First-principles data

r2SCAN+U gives Mn₂O(PO₄) [#15] an E_above_hull of 21 meV atom⁻¹ and a density ρ of 3.97 g/cm3.

r2SCAN+rVV10 gives KTlO [#12] an E_above_hull of 0.0 meV atom⁻¹, a cohesive energy Ec of 3.17 eV/atom, a density ρ of 6.32 g/cm3 and a DFT+SOC formation energy of -1.106 eV/atom.

DFT-r2SCAN predicts that Rb₄KPu₃O₁₂ [#229] has an E_above_hull of 0.0 meV atom⁻¹, a cohesive energy Ec of 4.86 eV/atom, a density ρ of 6.49 g/cm3 and a DFT+SOC formation energy of -2.549 eV/atom.

DFT-r2SCAN predicts that Ag₂Cr₂TiS₆ [#162] has an E_above_hull of 24 meV atom⁻¹, a cohesive energy Ec of 4.12 eV/atom and a density ρ of 4.59 g/cm3.

r2SCAN+rVV10 predicts that RbBaAsI6 [P312] has an E_above_hull of 105 meV atom⁻¹, a cohesive energy Ec of 2.72 eV/atom, a density ρ of 4.07 g/cm3 and a DFT+SOC formation energy of -1.063 eV/atom.

r2SCAN+rVV10 gives Na₂CeBiSe₄ [#10] an E_above_hull of 2 meV atom⁻¹, a cohesive energy Ec of 3.90 eV/atom, a density ρ of 5.49 g/cm3 and a DFT+SOC formation energy of -1.361 eV/atom.

DFT-r2SCAN gives Rb₅Rh₂O₆ [#15] an E_above_hull of 9 meV atom⁻¹, a cohesive energy Ec of 3.67 eV/atom and a density ρ of 4.34 g/cm3.

r2SCAN+rVV10 predicts that Rb₃Sc₂Br₉ [#194] has an E_above_hull of 0.0 meV atom⁻¹, a cohesive energy Ec of 3.75 eV/atom and a density ρ of 3.88 g/cm3.

r2SCAN+rVV10 predicts that CsRbSnTe2Se [C2/m] has an E_above_hull of 30 meV atom⁻¹, a cohesive energy Ec of 3.04 eV/atom, a density ρ of 4.31 g/cm3 and a DFT+SOC formation energy of -0.910 eV/atom.

DFT-r2SCAN gives K2MnH5 [P4/mmm] an E_above_hull of 9 meV atom⁻¹, a cohesive energy Ec of 2.29 eV/atom and a density ρ of 1.78 g/cm3.

DFT-r2SCAN predicts that Rb2SeO3 [P321] has an E_above_hull of 0.0 meV atom⁻¹, a cohesive energy Ec of 3.67 eV/atom and a density ρ of 3.81 g/cm3.

DFT-r2SCAN predicts that ZrAuAl [#216] has an E_above_hull of 28 meV atom⁻¹, a cohesive energy Ec of 4.90 eV/atom, a density ρ of 8.40 g/cm3 and a DFT+SOC formation energy of -0.709 eV/atom.

DFT-r2SCAN gives K₄LaPu₃O₁₂ [#139] an E_above_hull of 37 meV atom⁻¹, a cohesive energy Ec of 5.29 eV/atom, a density ρ of 6.25 g/cm3 and a DFT+SOC formation energy of -2.797 eV/atom.

DFT-r2SCAN gives NpTa₃O₁₀ [#70] an E_above_hull of 0.0 meV atom⁻¹, a cohesive energy Ec of 7.23 eV/atom, a density ρ of 8.21 g/cm3 and a DFT+SOC formation energy of -3.185 eV/atom.

DFT-r2SCAN gives Y₃CuSnS₇ [#173] an E_above_hull of 15 meV atom⁻¹, a cohesive energy Ec of 5.01 eV/atom, a density ρ of 4.35 g/cm3 and a DFT+SOC formation energy of -1.661 eV/atom. In experiments on Y3CuSnS7 (P63), the density is 4.468 g/cm³ (hexagonal, X-ray density).

DFT-r2SCAN predicts that CdAs [#61] has an E_above_hull of 11 meV atom⁻¹, a cohesive energy Ec of 2.13 eV/atom and a density ρ of 6.49 g/cm3. Experimentally, CdAs (Pbca) has a density of 6.63 g/cm³ (orthorhombic).

r2SCAN+rVV10 gives RbUS4 [C2/c] an E_above_hull of 101 meV atom⁻¹, a cohesive energy Ec of 4.45 eV/atom, a density ρ of 4.29 g/cm3 and a DFT+SOC formation energy of -1.278 eV/atom.

r2SCAN+U+rVV10 gives Cs2FeCl4 [I4/mmm] an E_above_hull of 4 meV atom⁻¹ and a density ρ of 3.59 g/cm3.

DFT-r2SCAN predicts that Ti₂OsPdSb₂ [#122] has an E_above_hull of 0.0 meV atom⁻¹, a cohesive energy Ec of 5.10 eV/atom, a density ρ of 9.03 g/cm3 and a DFT+SOC formation energy of -0.640 eV/atom.

r2SCAN+U gives quadruple perovskite YCu₃Co₄O₁₂ (remark: One compound that might be among its lowest competing phases, Cu5Co19O32 (structure by analogy, space group R3m, with 56 atoms in its primitive cell), went uncalculated, so the energy above the hull may be too low) an E_above_hull of 13 meV atom⁻¹.

r2SCAN+U gives Cu3TiF8 [P1] an E_above_hull of 87 meV atom⁻¹ and a density ρ of 4.22 g/cm3.

r2SCAN+rVV10 predicts that AgGaSnSe₄ [#82] has an E_above_hull of 10 meV atom⁻¹, a cohesive energy Ec of 3.40 eV/atom, a density ρ of 5.49 g/cm3 and a DFT+SOC formation energy of -0.472 eV/atom. In the lab, AgGaSnSe4 (tetragonal) shows a density of 5.419 g/cm³ (calculated from X-ray cell).

DFT-r2SCAN predicts that La2Mg3SiP6 [Pnma] has an E_above_hull of 0.0 meV atom⁻¹, a cohesive energy Ec of 4.19 eV/atom and a density ρ of 3.70 g/cm3.

r2SCAN+rVV10 predicts that rubidium guanidinate [#62] has an E_above_hull of 0.0 meV atom⁻¹, a cohesive energy Ec of 3.99 eV/atom and a density ρ of 2.69 g/cm3.

r2SCAN+rVV10 gives MgPbAt4 [C2/m] an E_above_hull of 18 meV atom⁻¹, a density ρ of 7.17 g/cm3 and a DFT+SOC formation energy of -0.599 eV/atom.

DFT-r2SCAN gives A-type lutetium oxide [#164] an E_above_hull of 81 meV atom⁻¹, a cohesive energy Ec of 7.22 eV/atom and a density ρ of 10.43 g/cm3. Experimentally, Lu2O3 (Ia-3) has a density of 9.4 g/cm³ (powder).

r2SCAN+rVV10 gives Ba3Al2Bi4 [C2/c] an E_above_hull of 30 meV atom⁻¹, a cohesive energy Ec of 3.47 eV/atom, a density ρ of 6.36 g/cm3 and a DFT+SOC formation energy of -0.744 eV/atom.

DFT-r2SCAN gives Fr2PaF6 [P-3m1] an E_above_hull of 0.0 meV atom⁻¹, a density ρ of 6.56 g/cm3 and a DFT+SOC formation energy of -3.653 eV/atom.

DFT-r2SCAN predicts that Ba₂PaN₃ [#12] has an E_above_hull of 0.0 meV atom⁻¹, a cohesive energy Ec of 5.43 eV/atom, a density ρ of 7.79 g/cm3 and a DFT+SOC formation energy of -1.313 eV/atom.

DFT-r2SCAN gives Rb₂AuBrF₈ [#71] an E_above_hull of 2 meV atom⁻¹, a cohesive energy Ec of 2.95 eV/atom, a density ρ of 4.84 g/cm3 and a DFT+SOC formation energy of -1.854 eV/atom.

DFT-r2SCAN predicts that LaY₇O₁₂ [#15] has an E_above_hull of 13 meV atom⁻¹, a cohesive energy Ec of 7.18 eV/atom and a density ρ of 5.16 g/cm3.

DFT-r2SCAN predicts that Li₄Ge₅O₁₂ [#2] has an E_above_hull of 1 meV atom⁻¹, a cohesive energy Ec of 4.84 eV/atom and a density ρ of 4.66 g/cm3.